DFT results

According to r2SCAN meta-GGA, BiScO3 (P21/c) has a ⟨V_Bader⟩(Bi) of 19.7 Å³, a ⟨V_Bader⟩(Sc) of 8.5 Å³ and a ⟨V_Bader⟩(O) of 13.9 Å³. According to r²SCAN with HSE06 band edges, a C-on-N substitution in w-aluminum nitride has a trap level Et − Ev (+1/+3) of 0.05 eV, a trap depth Ec − Et (+1/+3) of 5.55 eV, a trap level Et − Ev (0/+1) of 0.89 eV, a trap depth Ec − Et (0/+1) of 4.71 eV, a trap level Et − Ev (-1/0) of 1.90 eV and a trap depth Ec − Et (-1/0) of 3.70 eV.